{"formula": "FrNaFe2Cl8", "sg": "C2/m", "xc": "r2SCAN+U+rVV10", "mean Fr Bader volume [Å^3]": 44.3, "mean Na Bader volume [Å^3]": 9.1, "mean Fe Bader volume [Å^3]": 11.2, "mean Cl Bader volume [Å^3]": 34.0}